Calculated properties

With r2SCAN+rVV10, we obtain for a Sb_Pb center in HPb2PF10 in P-1 (1-in-4 replacement) a ΔE_sub of 2.91 eV.
With r2SCAN+rVV10, we obtain for the Mg4CdSe5 (11-21) surface in P3m1 (remark: may be polar) a surface energy of 0.63 J/m².
Calculations on AlGaN2(000-1) contacted by ZrSi2 with r²SCAN yield a γ_int of 0.50 J/m².
Calculations on Li3Y13O10N6 in P4/mmm with r²SCAN yield a reflectance difference between polarizations at 633 nm of 21 points, a mean imaginary relative permittivity ε″ due to interband transitions in the 800–2500 nm range of 7.1, a spectrally averaged (700–1350 nm) volume-normalised absorption of a small nanosphere in water of 43.9 μm² per μm³ and a spectrally averaged (400–700 nm) volume-normalised absorption of a small nanosphere in water of 10.6 μm² per μm³.
With HSE06+BSE, we obtain for LaO2 in Immm (remark: doubtful) a binding energy Eb of the lowest-energy direct exciton of 1.187 eV and a refractive index at λ = 589 nm from the Bethe–Salpeter equation of 2.038.
Calculations on Rb3HgNp3S8 in C2/m with r2SCAN+rVV10 yield an E_f of -1.57 eV atom⁻¹.
With r²SCAN, we obtain for Ti3Co2Zn3 in P-62m a L* of 81, a color coordinate a* of -3, a CIE 1976 b* coordinate of 5 and a colour coordinate C* (CIELAB) of 6.
Calculations on NiIrPt in P4/nmm with r²SCAN yield an unscreened Drude plasma energy of 6.12 eV, a smallest principal value of unscreened ħω_p of 5.20 eV, a −ε1/ε2 at 633 nm of 0.82, a fraction of incident sunlight absorbed by an opaque specimen of 22 %, a daylight transmission at 10 nm thickness of 15 % and a spectral width of the hyperbolic regime of 0.00 eV.
Calculations on C8H18N2Se4 in C2/m (at the lattice parameters of C8H18N2S4) with r2SCAN+D3(BJ) yield an electron effective mass of 1.39 mₑ.
With r²SCAN, we obtain for the PtTi4S8 (20-1) surface in C2/m (terminated by half a plane of Pt over 3 S) a half the trace of the surface stress tensor (tensile positive) of -1.6 N/m.
Calculations on RbLiZnS2 in C2/c with PET-OMat-S (machine-learned potential) yield a mean atomic volume of 22.9 Å^3/atom.
With r2SCAN+U, we obtain for double perovskite Ba2MnReO6 an avg. Bader vol. (Ba) of 21.5 Å3, an avg. Bader vol. (Mn) of 9.4 Å3, an avg. Bader vol. (Re) of 9.2 Å3 and an avg. Bader vol. (O) of 12.6 Å3.
Calculations on LuNiCuZn in R3m with HSE06 yield an E_f of -0.30 eV atom⁻¹.
With r2SCAN+U, we obtain for KCeBr3 in C2/m a Nv at 300 K of 1.7e+20 per cm³ and a VB1–VB2 splitting in the spin channel of the VBM of 0.04 eV.
With HSE06, we obtain for BiP2O7 in P21 a calculated electronic band gap Eg with SOC included of 0.00 eV.
With r2SCAN+rVV10, we obtain for PbS2 in I4/mcm an A({001})/A_total from the Wulff construction of 1.5 %.
With r2SCAN with HSE06 band edges, we obtain for FeSn on ZnO(0001) (remark: this method failed its lab check) a barrier height ΦBn of -0.45 eV and a barrier height ΦBp of 2.95 eV.
Calculations on Ca3Rh2Bi4 in C2/m with r2SCAN+rVV10 yield an absorption cross section per unit volume of a small sphere in water from 400 to 700 nm of 17 μm²/μm³ and an absorption cross section per unit volume of a small sphere in water from 700 to 1350 nm of 5.9 μm²/μm³.
With r²SCAN, we obtain for AgAu5In2 in C2 (remark: doubtful) a N(E) within ~0.4 eV of EF of 0.315 states/eV per atom.
With r²SCAN, we obtain for Y6Pt13Ga4 in Im-3m a distance between the nearest platinum and gallium atoms of 2.56 Å and a distance between the nearest yttrium and platinum atoms of 2.86 Å.
Calculations on YMo2Fe5Co5 in P-1 with HSE06 yield a calculated VBM–CBM gap of 0.00 eV.
With r²SCAN, we obtain for Sr11Os4O24 in C2/c a VB1–VB2 splitting in the spin channel of the VBM of 0.00 eV.
Calculations on VCoGa in P-62m with r²SCAN yield a Vzz at the V nucleus of -4.49 ×10²¹ V/m², an electric field gradient asymmetry η at the vanadium nucleus of 0.86, an absolute value of the nuclear quadrupole coupling constant of vanadium of 5.65 MHz, a highest nuclear quadrupole resonance frequency of vanadium of 1.12 MHz, a Vzz at the Ga nucleus of 7.76 ×10²¹ V/m² and an electric field gradient asymmetry η at the gallium nucleus of 0.07.
Calculations on HfPd2P2 in P-3m1 with SevenNet-0 (machine-learned potential) yield a frequency of the lowest Γ-point optical mode (negative values denote imaginary frequencies) of 67.09 1/cm.
With r2SCAN+rVV10, we obtain for tetrafluorobenzoquinone in P21/c a density of 2.17 g/cc, a formation energy ΔEcp relative to the most competing phases of 407 meV/atom and an atomisation energy per atom of 5.41 eV atom⁻¹.
Calculations on Al3GaS4F4 in P3m1 with r2SCAN+D3(BJ) yield an orientationally averaged effective hole mass (harmonic average) of 1.951 mₑ, a G_Hill of 20.07 GPa, a Young's modulus E in the Hill approximation of 50.69 GPa, an elastic stiffness constant C11 of 103.0 GPa and an elastic stiffness constant C12 of 33.92 GPa.
Calculations on Gd3BiO4Cl4 in Amm2 with r²SCAN yield a Nv at 300 K of 2.5e+19 per cm³, a VB1–VB2 splitting in the spin channel of the VBM of 0.40 eV and a ΔE to VB top of opposite spin of 0.09 eV.
With r2SCAN shifted to the HSE06 gap, we obtain for ErLuAg2O4 in P-3m1 a n(0) of 2.08, a high-frequency relative permittivity of 4.34, a n at 589 nm of 2.15, a birefringence Δn at long wavelengths of 0.068, an optical anisotropy Δn (589 nm) of 0.087 and an Abbe number of 22.
With r²SCAN, we obtain for Nb2WSi6 in C222 a (ρλ)_max (worst transport axis) of 35.7 ×10⁻¹⁶ Ω m².
With r²SCAN, we obtain for LiCd2AlSe4 in I-42m (remark: without LO-TO splitting) a top zone-centre optical mode of 354 1/cm.
Calculations on amorphous germanium-antimony-tellurium (7 at.% Ge, 22 at.% Sb and 71 at.% Te) with r2SCAN with HSE06's shift (remark: a learned potential made the glass) yield a refractive index n at λ = 1550 nm of 4.883.
Calculations on In2AsP in I-42d with HSE06+D3 yield a calculated direct band gap of 1.09 eV, a calculated electronic band gap Eg with SOC included of 1.01 eV, a density of 5.36 g/cc and a formation energy ΔEcp relative to the most competing phases of 4 meV/atom.